DFT results

DFT-r2SCAN predicts that Sr2GeO4 (Pna21) has a vibrational contribution to the entropy at 50 K of 14.0 J/(mol K), a vibrational contribution to the entropy at 100 K of 50.4 J/(mol K), a vibrational contribution to the entropy at 200 K of 117.6 J/(mol K), a vibrational contribution to the entropy at 298 K of 169.4 J/(mol K), a vibrational contribution to the entropy at 600 K of 276.5 J/(mol K) and a vibrational contribution to the entropy at 1000 K of 361.9 J/(mol K).
DFT-r2SCAN gives BaMgRhGa2 (P4/mmm) an energy above the ground-state hull of 45 meV/atom, an E_coh of 3.51 eV per atom, an electronic density of states at the Fermi level N(E_F) of 0.52 per eV per atom, an unrenormalized Sommerfeld coefficient γ_0 of 6.10 mJ/(mol K²) and a density ρ of 5.70 g/cc.